DFT results

Calculations on Hf8Zr7WO32 [P1] with r²SCAN yield a shear modulus of 113 GPa and a modulus of elasticity of 290 GPa.

Calculations on LaNi [Cmcm] with r²SCAN yield a shear modulus of 13 GPa and a modulus of elasticity of 37 GPa.